ScGeTaO6 (P42nm, #102) (600 K) was studied in DFT (r2SCAN), where its frequency at 50% cumulative lattice thermal conductivity equals 78 cm^-1 and its frequency at 90% cumulative lattice thermal conductivity equals 263 cm^-1.